Computed values

Calculations on CuSnO2 in P4mm with PBE+D3(BJ) (remark: doubtful) yield a unit cell volume of 62.11 Å³ and a number of atoms in the cell of 4. With GGA-PBEsol, we obtain for In4Ga2PAs5 in P3m1 a volume of the unit cell (Z = 1) of 311.0 Å³ and a volume per atom of 25.92 Å³. With N12, we obtain for HgCd3SeTe3 in R3m a unit cell volume (hexagonal axes) of 800.3 Å³ and a number of formula units Z of 3. With r²SCAN, we obtain for A15 Nb3Au a unit-cell volume of 142.0 Å³ and a number of atoms in the cell of 8. With PET-OMAD-S (machine-learned potential), we obtain for scandium(III) selenide (Sc2Se3) in Fddd a unit-cell volume of 1857 Å³ and a number of formula units Z of 16. With r2SCAN+U, we obtain for LiFeP2O7 in P-1 a volume of the conventional unit cell of 253.2 Å³, a number of atoms in the cell of 22 and a volume per atom of 11.51 Å³. Calculations on RbKNb2O6 in Amm2 with GGA-PBE yield a volume of the conventional unit cell of 277.4 Å³ and a number of formula units Z of 2. Calculations on ordered In0.5Ga0.5As in P3m1 with r²SCAN yield a conventional cell volume (4 atoms) of 102.4 Å³. With MACE-MPA-0 (machine-learned potential), we obtain for Ti3InO in Cmcm a unit cell volume of 296.5 Å³ and a number of formula units Z of 4. Calculations on Fe2PtNi in Pmmm with PET-OMat-S (machine-learned potential) yield a unit cell volume of 50.66 Å³, a number of formula units Z of 1 and a volume per atom of 12.66 Å³. Calculations on AuAsO4 in C2/c with GGA-PBEsol (remark: doubtful: it relaxed to a cell whose proportions differ from the given one's by over 8%) yield a conventional cell volume (24 atoms) of 377.8 Å³. Calculations on Y6Ir5Ga7 in P6_3/mcm with r²SCAN yield a unit-cell volume (36 atoms) of 652.7 Å³.